Simulation summary

r²SCAN gives BaSrTi2N4 (P4mm) a Fröhlich polaron constant α of conduction electrons of 1.07, a binding energy of the electron polaron of 63 meV, an e⁻ polaron eff. mass of 0.46 m0, a hole Fröhlich parameter α_h of 2.00, a binding energy of the hole polaron of 122 meV and a hole polaron effective mass of 1.7 m0.

r²SCAN+U gives Ca2 Ni3 O8 (C2/m, #12) a Fröhlich polaron constant α of conduction electrons of 1.52, a binding energy of the electron polaron of 96 meV, an e⁻ polaron eff. mass of 3.1 m0 and an effective LO phonon energy ħω_LO of 61 meV.

r²SCAN gives α-BeH2 a Fröhlich polaron constant α of conduction electrons of 0.757, a binding energy of the electron polaron of 122 meV, an e⁻ polaron eff. mass of 0.65 m0 and an effective LO phonon energy ħω_LO of 160 meV.

r²SCAN predicts that KSrAsO4·8H2O (I41md) has a Fröhlich polaron constant α of conduction electrons of 3.18, a binding energy of the electron polaron of 171 meV, an e⁻ polaron eff. mass of 1.1 m0, a hole Fröhlich parameter α_h of 13.7 and an effective LO phonon energy ħω_LO of 52 meV.